LiNbO3-type zinc metatitanate, ruthenium atom occupying a zinc lattice site (Ru_{Zn}), 1 in every 8 substituted
functional: MACE-MPA-0 (machine-learned potential)
substitution energy: 2.53 eV

filled skutterudite LaRu4As12, lead atom occupying an arsenic lattice site (Pb_{As}), 1 in every 24 substituted
functional: r²SCAN+SOC
remark: doubtful: it includes the strain energy of another functional's geometry
substitution energy: 1.66 eV

half-Heusler LuPtSb in F-43m, arsenic atom occupying an antimony lattice site (As_{Sb}), 1 in every 8 substituted
functional: DFT-PBEsol
substitution energy: 0.37 eV

InGa5P4As2 in C222, silicon atom occupying a gallium lattice site (Si_{Ga}) (site 1 of 3), 1 in every 10 substituted
functional: r²SCAN+D3(BJ)
remark: doubtful
substitution energy: 1.63 eV

hexagonal gallium(III) sulfide in P61, copper atom occupying a gallium lattice site (Cu_{Ga}) (site 1 of 2), 1 in every 12 substituted
functional: hybrid DFT (HSE06)
substitution energy: 2.17 eV

chalcopyrite ZnSnAs2 in I-42d, Re substituting for Sn, 1 in 8
functional: SCAN+rVV10
remark: doubtful: it includes the strain energy of another functional's geometry
substitution energy: 2.52 eV

Pt4AuSn in P21/m, silver atom occupying a platinum lattice site (Ag_{Pt}) (next to 1 Au, 10 Pt and 1 Sn), 1 in every 16 substituted
functional: r²SCAN+SOC
remark: doubtful: it includes the strain energy of another functional's geometry
substitution energy: -0.01 eV

NbPd9Ag2 in P4/mmm, indium atom occupying a palladium lattice site (In_{Pd}) (site 1 of 4), 1 in every 18 substituted
functional: r²SCAN+SOC
remark: doubtful: it includes the strain energy of another functional's geometry
substitution energy: 0.41 eV

In4N2PAs in P3m1, silicon atom occupying a phosphorus lattice site (Si_{P}), 1 in every 4 substituted
functional: PET-MAD-S 1.6 (machine-learned potential)
substitution energy: 1.74 eV

LiSr2SiO4F in P21/m, gallium atom occupying a silicon lattice site (Ga_{Si}), 1 in every 4 substituted
functional: DFT (r2SCAN)
remark: doubtful
substitution energy: 6.44 eV

SbSeCl, iodine atom occupying a chlorine lattice site (I_{Cl}) in a sheet, 1 in every 12 substituted
functional: MS1
remark: doubtful: it includes the strain energy of another functional's geometry
substitution energy: 0.52 eV

ordered Cd0.4Zn0.6Te in Cm, aluminum atom occupying a cadmium lattice site (Al_{Cd}) (site 2 of 2), 1 in every 6 substituted
functional: hybrid DFT (HSE06)
remark: doubtful: it includes the strain energy of another functional's geometry
substitution energy: 1.52 eV